Calculated properties

r2SCAN predicts that Ca₂CdSeO₆ in Fm3̄m, no. 225 has a unit cell volume (40 atoms) of 491.9 Å³. HSE06 predicts that ordered Cd₀.₂₅Hg₀.₅Zn₀.₂₅Te in Cm, no. 8 has a unit cell volume of 538.5 Å³, a number of atoms in the cell of 16 and a volume per atom of 33.66 Å³. LDA gives Sc₂Sn in P6₃/mmc, no. 194 a cell volume (6 atoms) of 127.1 Å³. HSE06 gives LaGaN₂ in P3₁21, no. 152 a volume of the conventional unit cell of 181.1 Å³ and a number of atoms in the cell of 12. r²SCAN+U predicts that Sr₁₆Co₂Fe₆Mo₈O₄₅ in P1, no. 1 has a unit cell volume of 1011 Å³, a number of formula units Z of 1 and a volume per atom of 13.13 Å³. rev-vdW-DF2 gives ordered Bi₄Se₀.₅S₂.₅ in C2/m, no. 12 a cell volume of 804.4 Å³ and a number of atoms in the cell of 28. PBEsol gives Ca4Ir2Co2AlGa in C2 a cell volume of 387.2 Å³, a number of formula units Z of 2 and a volume per atom of 19.36 Å³. r²SCAN+rVV10 gives BaGa₂GeTe₅ in P1̄, no. 2 a unit cell volume of 2410 Å³ and a number of atoms in the cell of 72. r2SCAN predicts that MgGa₂PbN₄ in I4̄2m, no. 121 has a conventional cell volume (Z = 2) of 210.0 Å³ and a volume per atom of 13.12 Å³. r2SCAN predicts that Li₃NbSe₂Te₂ in Cmm2, no. 35 (remark: doubtful: two programs disagree under PBEsol) has a cell volume of 535.1 Å³ and a number of formula units Z of 2. rev-vdW-DF2 predicts that LiZnPTeSe₃ in P1, no. 1 has a volume of the unit cell of 184.8 Å³ and a number of formula units Z of 1. r2SCAN gives ordered Cd₀.₇₅Zn₀.₂₅S₀.₅Te₀.₅ in R3m, no. 160 a volume of the unit cell (hexagonal axes) of 682.2 Å³, a number of atoms in the cell of 24 and a volume per atom of 28.42 Å³. PBEsol predicts that ZnMn₂Se₄ in Fd3̄m, no. 227 has a volume of the unit cell of 1142 Å³, a number of formula units Z of 8 and a volume per atom of 20.39 Å³. r2SCAN gives K₃GaF₆ (potassium hexafluorogallate) in R3̄, no. 148 a unit cell volume (hexagonal axes, 30 atoms) of 485.1 Å³. PBEsol predicts that Sc₂In₂AlGa₃N₈ in C2/m, no. 12 has a unit-cell volume of 336.2 Å³ and a number of formula units Z of 2. r²SCAN+U predicts that Cs₂Co₂Mo₃O₁₂ in P2₁2₁2₁, no. 19 has a unit cell volume (Z = 4) of 1284 Å³ and a volume per atom of 16.89 Å³. r2SCAN gives TlInO2 in I-42d a cell volume V of 301.6 Å³ and a number of formula units Z of 4. r2SCAN predicts that Ba₅Ca in P6̄2m, no. 189 has a cell volume V (Z = 1) of 368.1 Å³ and a volume per atom of 61.35 Å³. r²SCAN+U predicts that Cs2MoF7 in C2/c has a unit cell volume of 743.6 Å³ and a number of formula units Z of 4. r2SCAN predicts that Hf3TaAl2C2 in P3m1 has a cell volume V (8 atoms) of 127.0 Å³. TPSSh gives CsRbN₃I in P42₁2, no. 90 a volume of the conventional unit cell of 361.4 Å³ and a number of formula units Z of 2. r2SCAN gives CaO (calcium oxide) in P6₃/mmc, no. 194 a volume of the conventional unit cell of 54.97 Å³, a number of atoms in the cell of 4 and a volume per atom of 13.74 Å³. HSEsol predicts that K₃P (potassium phosphide) in P3̄c1, no. 165 has a volume of the unit cell of 814.6 Å³, a number of formula units Z of 6 and a volume per atom of 33.94 Å³. PBEsol predicts that Hf₂TaGeO₈ in Pmm2, no. 25 has a unit cell volume (Z = 1) of 128.0 Å³. PBE predicts that wurtzite CdS in P63mc has a unit cell volume of 106.2 Å³ and a number of formula units Z of 2. PBEsol gives VCrSnC in P3̄m1, no. 164 a cell volume of 102.8 Å³ and a number of formula units Z of 2. PBEsol predicts that Ga₃Al₂N₄Sb in Cm, no. 8 has a volume of the unit cell of 265.1 Å³ and a number of atoms in the cell of 20. PET-OMat-S (machine-learned potential) predicts that Ba₂Pt₆Si in C2/m, no. 12 has a unit cell volume of 366.1 Å³ and a number of atoms in the cell of 18. GFN1-xTB (tight binding) predicts that hexagonal diamond tin in P6₃/mmc, no. 194 has a cell volume of 138.0 Å³ and a number of atoms in the cell of 4. rVV10 gives In3GaTe2Se2 in R3m a unit cell volume (hexagonal axes) of 779.0 Å³ and a number of formula units Z of 3. PET-MAD-S 1.6 (machine-learned potential) predicts that In₁₂C₂PN₃ in P1, no. 1 has a unit cell volume (Z = 1) of 330.9 Å³. r²SCAN+D4 predicts that (PH3Cl)(ICl2) in P1 has a unit cell volume of 168.2 Å³ and a number of atoms in the cell of 8.